With r²SCAN+rVV10 shifted to the HSE06 gap, we obtain for ReH7C2O5 (P-1) a RI at 589 nm (vibration direction 40° from b) of 1.76, a principal refractive index at 589 nm (48° from a) of 1.92 and a principal index of refraction at λ = 589 nm with vibration direction 32° from c of 1.99.

With r²SCAN shifted to the HSE06 gap, we obtain for TlUSbO6 (Imma) a refractive index along the a axis at 589 nm of 2.06, a refractive index for 589 nm light polarised parallel to the b-axis of 2.10 and a refractive index along the c axis at 589 nm of 2.06.